Compound & Space group & Case & Functional & Bandgap of the HSE06 calculation used as input to G0W0 [eV] \\
\hline
thallium copper oxide (TlCu2O4) & C2/c & start: HSE06 & DFT (HSE06) & 1.60 \\
ZnNiF4 & Cmmm & start: HSE06 & DFT (HSE06) & 5.72 \\